Computed values

When C1 Nb1 W1 (space group No. 129) is calculated with r²SCAN+SOC, the volume of the unit cell is 78.60 Å³, the number of atoms in the cell is 6 and the volume per atom is 13.10 Å³.
When Cl6 Mn1 Sr1 Tl2 (space group No. 148) is calculated with r²SCAN+U+rVV10, the unit cell volume (hexagonal axes) is 855.0 Å³, the number of formula units Z is 3 and the volume per atom is 28.50 Å³.
We ran r²SCAN+SOC on Ga1 N1 Zr2 (space group No. 8) and found that its unit cell volume (8 atoms) is 129.2 Å³.
When Au2F (space group C2) is calculated with r²SCAN, the unit cell volume is 94.08 Å³ and the number of formula units Z is 2.
We ran r²SCAN on B1 Ca1 Pt4 (space group No. 191) and found that its unit-cell volume is 194.4 Å³ and its number of atoms in the cell is 12.
When rocksalt tantalum(III) nitride is calculated with revPBE, the cell volume V is 87.04 Å³ and the number of atoms in the cell is 8.
We ran r²SCAN+rVV10 on Hf1 P2 S6 (space group No. 146) and found that its unit cell volume (hexagonal axes, 27 atoms) is 627.8 Å³.
We ran r²SCAN on N4 Ti3 V1 (space group No. 221) and found that its cell volume (8 atoms) is 75.12 Å³.
We ran r²SCAN on HfSiO4 (space group F-43m) and found that its cell volume V is 550.8 Å³ and its number of atoms in the cell is 24.
We ran PBE+U on Cr1 F6 Li1 Na2 (space group No. 225) and found that its volume of the unit cell (Z = 4) is 482.0 Å³.
We ran r²SCAN on Ba1 Ge1 O8 V2 (space group No. 12) and found that its cell volume V is 351.8 Å³ and its number of atoms in the cell is 24.
We ran LAK on Cs1 F6 In1 Pb2 (space group No. 146) and found that its volume of the unit cell (hexagonal axes) is 625.8 Å³, its number of atoms in the cell is 30 and its volume per atom is 20.86 Å³.
We ran r²SCAN on Ca2Lu3N4 (space group C2/m) and found that its unit-cell volume (Z = 2) is 286.6 Å³ and its volume per atom is 15.92 Å³.
When yttrium selenide fluoride (space group No. 129) is calculated with r²SCAN, the unit cell volume is 106.3 Å³, the number of atoms in the cell is 6 and the volume per atom is 17.71 Å³.
We ran r²SCAN+U on Ni1 O3 Pt1 (space group No. 148) and found that its cell volume V (hexagonal axes, 30 atoms) is 317.7 Å³.
We ran r²SCAN+rVV10 on Cl5 La6 Ni1 O13 W2 (space group No. 2) and found that its unit cell volume is 824.6 Å³ and its number of atoms in the cell is 54.
We ran r²SCAN on Ba1 Li2 Se2 (space group No. 139) and found that its cell volume (Z = 2) is 232.7 Å³ and its volume per atom is 23.27 Å³.
We ran BEEF-vdW on In1 Sc3 Te6 Tl2 (space group No. 12) and found that its unit cell volume is 790.2 Å³ and its number of atoms in the cell is 24.
When As1 Ba1 Fe1 La1 O6 (space group No. 8) is calculated with SevenNet-0 (machine-learned potential), the cell volume (Z = 2) is 257.8 Å³.
When Cd1 F3 Li1 (space group No. 62) is calculated with r²SCAN, the volume of the conventional unit cell (Z = 4) is 243.6 Å³.
When Ni4 Ti3 V1 (space group No. 123) is calculated with GGA-PBEsol, the unit cell volume is 101.9 Å³ and the number of atoms in the cell is 8.
When Au2 Ga2 La1 Zn1 (space group No. 164) is calculated with r²SCAN, the unit cell volume (6 atoms) is 120.1 Å³.
When zinc metavanadate (space group No. 136) is calculated with r²SCAN+rVV10, the unit cell volume (Z = 2) is 176.6 Å³ and the volume per atom is 9.810 Å³.
We ran GGA-PBE on In8 S6 Se1 Te1 (space group No. 8) and found that its unit-cell volume is 890.2 Å³ and its number of atoms in the cell is 32.
We ran r²SCAN+U on vanadium(IV) oxide(M1) and found that its cell volume (Z = 4) is 118.2 Å³.
When As1 Ga1 In2 P1 Sb1 (space group No. 8) is calculated with optB86b-vdW, the cell volume is 334.5 Å³ and the number of atoms in the cell is 12.
When Cu3 Te8 (space group No. 148) is calculated with r²SCAN+rVV10, the unit-cell volume (hexagonal axes, 33 atoms) is 824.0 Å³ and the volume per atom is 24.97 Å³.
We ran r²SCAN on Fe3 Mn2 Pt5 (space group No. 123) (remark: not the ground state) and found that its cell volume (10 atoms) is 143.4 Å³.
When Mo1 Ru2 Si3 Zr3 (space group No. 38) is calculated with r²SCAN, the unit cell volume is 289.8 Å³, the number of formula units Z is 2 and the volume per atom is 16.10 Å³.
When rock-salt ZrB (space group Fm-3m) is calculated with r²SCAN, the unit cell volume (Z = 4) is 118.6 Å³.
When TiRhPtAu (space group Pmmm) is calculated with PET-OMAD-S (machine-learned potential), the volume of the conventional unit cell (4 atoms) is 59.43 Å³.
When titanium(IV) oxide-II is calculated with DFT-LDA, the cell volume V is 118.5 Å³, the number of atoms in the cell is 12 and the volume per atom is 9.877 Å³.